* Co7Rh in Fm-3m, under biaxial strain of +3% in the (001) plane: PET-OMat-S (machine-learned potential) average volume per atom 11.6 Å³ per atom
* BiSbAs2 in R3m: r²SCAN+rVV10 exfoliation energy per unit area 31.2 meV Å⁻², per-atom exfoliation energy 109 meV/atom, E_exf (lower-energy stacking) 36.4 meV Å⁻², work function difference ΔΦ between the two faces of the monolayer 1.17 eV